{"compound": "MnCoNiZn", "space_group": "F-43m", "method": "r2SCAN", "on-site magnetic moment m_Mn [μB]": 3.30, "on-site magnetic moment m_Co [μB]": 1.34, "on-site magnetic moment m_Ni [μB]": 0.49, "on-site magnetic moment m_Zn [μB]": -0.07}